Simulation summary

Tb-Ni-Sn compound Tb₂Ni₂Sn (P4/mbm); r2SCAN; unscreened Drude plasma energy: 4.02 eV; lowest unscreened intraband plasma energy over electric-field directions: 3.32 eV; lowest volume plasmon energy E_p: 14.84 eV; LSPR quality factor −ε′/ε″ (λ = 633 nm): 0.16; solar absorptance α_s (opaque): 41 %; T_lum (film thickness 10 nm): 25 %
Sm-Cd-Ga compound SmCdGa (P6̄2m); r2SCAN; unscreened Drude plasma energy: 1.53 eV; lowest unscreened intraband plasma energy over electric-field directions: 1.09 eV; lowest volume plasmon energy E_p: 12.24 eV; solar absorptance α_s (opaque): 43 %; T_lum (film thickness 10 nm): 16 %; bandwidth of hyperbolic dispersion: 0.00 eV
monoclinic Sn₅Cu₆; r2SCAN; unscreened Drude plasma energy: 5.87 eV; lowest unscreened intraband plasma energy over electric-field directions: 5.60 eV; lowest volume plasmon energy E_p: 14.40 eV; LSPR quality factor −ε′/ε″ (λ = 633 nm): 0.99; solar absorptance α_s (opaque): 22 %; T_lum (film thickness 10 nm): 17 %
Cr2GeS4 (Fd-3m); r2SCAN; unscreened Drude plasma energy: 1.93 eV; lowest volume plasmon energy E_p: 20.69 eV; solar absorptance α_s (opaque): 67 %; T_lum (film thickness 10 nm): 49 %; mean imaginary dielectric constant ε₂ due to interband transitions at wavelengths of 800 to 2500 nm: 9.0
Au8AlSn2 (C2/m); r2SCAN; unscreened Drude plasma energy: 6.22 eV; lowest unscreened intraband plasma energy over electric-field directions: 5.41 eV; lowest volume plasmon energy E_p: 10.46 eV; LSPR quality factor −ε′/ε″ (λ = 633 nm): 0.96; solar absorptance α_s (opaque): 23 %; T_lum (film thickness 10 nm): 23 %
Sc5Mg2Ag2Zn (P4/mbm); r2SCAN; unscreened Drude plasma energy: 2.79 eV; lowest unscreened intraband plasma energy over electric-field directions: 2.43 eV; lowest volume plasmon energy E_p: 11.85 eV; LSPR quality factor −ε′/ε″ (λ = 633 nm): 0.31; solar absorptance α_s (opaque): 40 %; T_lum (film thickness 10 nm): 31 %
rubidium ytterbium niobium oxide Rb₂YbNb₂O₇ (I4/mmm); r2SCAN; unscreened Drude plasma energy: 1.71 eV; lowest unscreened intraband plasma energy over electric-field directions: 0.01 eV; lowest volume plasmon energy E_p: 1.05 eV; interband absorption edge: 0.31 eV; spectral width of the transmission window above the plasmon: 0.00 eV; solar absorptance α_s (opaque): 85 %
CaPt3As (I4mm); r2SCAN; unscreened Drude plasma energy: 3.76 eV; lowest unscreened intraband plasma energy over electric-field directions: 3.50 eV; lowest volume plasmon energy E_p: 13.89 eV; LSPR quality factor −ε′/ε″ (λ = 633 nm): 0.06; solar absorptance α_s (opaque): 43 %; T_lum (film thickness 10 nm): 26 %
Ba₆PSe₂Br₃ (C2/m); r²SCAN+rVV10; unscreened Drude plasma energy: 3.22 eV; lowest unscreened intraband plasma energy over electric-field directions: 3.15 eV; lowest volume plasmon energy E_p: 1.50 eV; spectral width of the transmission window above the plasmon: 0.83 eV; solar absorptance α_s (opaque): 66 %; T_lum (film thickness 10 nm): 90 %
Sr-La-In compound SrLaIn₂ (Pmmm); r2SCAN; unscreened Drude plasma energy: 3.61 eV; lowest unscreened intraband plasma energy over electric-field directions: 2.77 eV; lowest volume plasmon energy E_p: 10.95 eV; LSPR quality factor −ε′/ε″ (λ = 633 nm): 0.30; solar absorptance α_s (opaque): 40 %; T_lum (film thickness 10 nm): 27 %
barium zinc phosphide BaZn₃P₃ (Pm3̄n); r2SCAN; unscreened Drude plasma energy: 3.63 eV; lowest volume plasmon energy E_p: 1.45 eV; spectral width of the transmission window above the plasmon: 0.00 eV; solar absorptance α_s (opaque): 63 %; T_lum (film thickness 10 nm): 69 %; mean imaginary dielectric constant ε₂ due to interband transitions at wavelengths of 800 to 2500 nm: 7.8
iron (P6₃/mmc); r2SCAN; unscreened Drude plasma energy: 6.66 eV; lowest unscreened intraband plasma energy over electric-field directions: 6.33 eV; lowest volume plasmon energy E_p: 12.18 eV; LSPR quality factor −ε′/ε″ (λ = 633 nm): 0.20; solar absorptance α_s (opaque): 35 %; T_lum (film thickness 10 nm): 25 % [measured: Fe (Im-3m): plasma energy = 3.94 eV (from infrared Drude fit, optical)]
AuSb2S2 (P21/m); r²SCAN+rVV10; unscreened Drude plasma energy: 2.53 eV; lowest unscreened intraband plasma energy over electric-field directions: 0.68 eV; lowest volume plasmon energy E_p: 0.73 eV; spectral width of the transmission window above the plasmon: 0.00 eV; solar absorptance α_s (opaque): 58 %; T_lum (film thickness 10 nm): 37 %
Sc3Ni3Ga (Cmcm); r2SCAN; unscreened Drude plasma energy: 3.22 eV; lowest unscreened intraband plasma energy over electric-field directions: 2.19 eV; lowest volume plasmon energy E_p: 14.04 eV; LSPR quality factor −ε′/ε″ (λ = 633 nm): 0.06; solar absorptance α_s (opaque): 41 %; T_lum (film thickness 10 nm): 27 %
Ag₅SiS₄ (Pmmn); r2SCAN; unscreened Drude plasma energy: 2.09 eV; lowest unscreened intraband plasma energy over electric-field directions: 1.11 eV; lowest volume plasmon energy E_p: 1.03 eV; interband absorption edge: 1.41 eV; spectral width of the transmission window above the plasmon: 0.38 eV; solar absorptance α_s (opaque): 75 %
BaSrPtSi (R3m); r²SCAN+rVV10; unscreened Drude plasma energy: 2.90 eV; lowest unscreened intraband plasma energy over electric-field directions: 1.19 eV; lowest volume plasmon energy E_p: 10.12 eV; LSPR quality factor −ε′/ε″ (λ = 633 nm): 0.73; solar absorptance α_s (opaque): 45 %; T_lum (film thickness 10 nm): 54 %